Calculated properties

compound & space group & functional & R at λ = 450 nm [%] & R at λ = 550 nm [%] & R at λ = 633 nm [%] & R at λ = 650 nm [%] \\
\hline
InNb₁₂Pt₃ & Pmmm, no. 47 & r2SCAN & 65 & 64 & 65 & 66 \\
CoInLa₃ & P6₃/mmc, no. 194 & r2SCAN & 56 & 53 & 57 & 58 \\
Y5Ni2Si & I4/mcm & r2SCAN & 47 & 54 & 56 & 56 \\
MgRh₂Sc₃ & P4/mmm, no. 123 & r2SCAN & 35 & 45 & 54 & 54 \\
Ag₅Au₂Pd & Cm, no. 8 & r2SCAN & 54 & 65 & 72 & 73 \\
CLaY & Pmmn, no. 59 & r2SCAN+rVV10 & 42 & 41 & 40 & 40 \\
PdAuBi & I4mm & r2SCAN & 61 & 57 & 55 & 55 \\
PrPtSi & I4₁md, no. 109 & r2SCAN & 32 & 47 & 54 & 54 \\
Al₂Cu₃La & Cmcm, no. 63 & r2SCAN & 55 & 54 & 52 & 52 \\
Pd₂Si₃Ti₃ & Cmcm, no. 63 & r2SCAN & 47 & 50 & 52 & 53 \\
Mg₄Rh₅Sn & P4/mmm, no. 123 & r2SCAN & 48 & 58 & 59 & 58 \\
Pt₃Rh & Pm-3m, no. 221 & r2SCAN & 73 & 75 & 76 & 76 \\
ordered Ba₀.₅Sr₀.₅Mg₅ & Pmmm, no. 47 & r2SCAN & 73 & 75 & 76 & 76 \\
RhSi₂Y₂ & P4/mbm, no. 127 & r2SCAN & 48 & 46 & 44 & 44 \\
HfMg₄Pt₁₅ & P4/mmm, no. 123 & r2SCAN & 63 & 66 & 56 & 56 \\
LaNiOs & Imma & r2SCAN & 51 & 56 & 58 & 59 \\